Calculated properties

Within r²SCAN, Ga<sub>4</sub>Sr<sub>3</sub>O<sub>9</sub> (P-1) (at 600 K) is found to have a phonon frequency below which 50% of the heat is carried for a grain size of 100 nm of 46 1/cm and a phonon frequency below which 90% of the heat is carried for a grain size of 100 nm of 208 1/cm. Within r2SCAN+U, MgVC<sub>2</sub>O<sub>6</sub> (R-3) (at 600 K) is found to have a phonon frequency below which 50% of the heat is carried for a grain size of 100 nm of 143 1/cm and a phonon frequency below which 90% of the heat is carried for a grain size of 100 nm of 273 1/cm. Within r2SCAN+U, CoTi<sub>4</sub>P<sub>6</sub>O<sub>24</sub> (R-3) (at 600 K) is found to have a phonon frequency below which 50% of the heat is carried for a grain size of 100 nm of 75 1/cm and a phonon frequency below which 90% of the heat is carried for a grain size of 100 nm of 394 1/cm. MgZnSi2P4 (I-4) (at 300 K) was studied in r²SCAN, where its phonon frequency below which 50% of the heat is carried for a grain size of 100 nm equals 85 1/cm and its phonon frequency below which 90% of the heat is carried for a grain size of 100 nm equals 214 1/cm. Mn<sub>6</sub>OF<sub>11</sub> (C2) (at 300 K) was studied in r2SCAN+U, where its phonon frequency below which 50% of the heat is carried for a grain size of 100 nm equals 72 1/cm and its phonon frequency below which 90% of the heat is carried for a grain size of 100 nm equals 180 1/cm. Within r2SCAN+rVV10, Th3Sb4 (I-43d) (at 600 K) is found to have a phonon frequency below which 50% of the heat is carried for a grain size of 100 nm of 48 1/cm and a phonon frequency below which 90% of the heat is carried for a grain size of 100 nm of 91 1/cm. Within r2SCAN+U, VCa<sub>5</sub>O<sub>6</sub> (C2/m) (at 300 K) is found to have a phonon frequency below which 50% of the heat is carried for a grain size of 100 nm of 143 1/cm and a phonon frequency below which 90% of the heat is carried for a grain size of 100 nm of 266 1/cm. Within r²SCAN, NaGeNbO5 (P21/c) (at 600 K) is found to have a phonon frequency below which 50% of the heat is carried for a grain size of 100 nm of 63 1/cm and a phonon frequency below which 90% of the heat is carried for a grain size of 100 nm of 413 1/cm. Within r²SCAN, RuBiCaO<sub>6</sub> (P-31c) (at 300 K) is found to have a phonon frequency below which 50% of the heat is carried for a grain size of 100 nm of 69 1/cm and a phonon frequency below which 90% of the heat is carried for a grain size of 100 nm of 193 1/cm. Within r2SCAN+rVV10, MgCaSrSbP (Cmc2<sub>1</sub>) (at 300 K) is found to have a phonon frequency below which 50% of the heat is carried for a grain size of 100 nm of 57 1/cm and a phonon frequency below which 90% of the heat is carried for a grain size of 100 nm of 170 1/cm. Ru<sub>4</sub>FeSr<sub>10</sub>O<sub>20</sub> (I4/m) (at 300 K) was studied in r2SCAN+U, where its phonon frequency below which 50% of the heat is carried for a grain size of 100 nm equals 71 1/cm and its phonon frequency below which 90% of the heat is carried for a grain size of 100 nm equals 226 1/cm. IrPdSr<sub>2</sub>O<sub>6</sub> (C2/m) (at 300 K) was studied in r²SCAN, where its phonon frequency below which 50% of the heat is carried for a grain size of 100 nm equals 68 1/cm and its phonon frequency below which 90% of the heat is carried for a grain size of 100 nm equals 184 1/cm.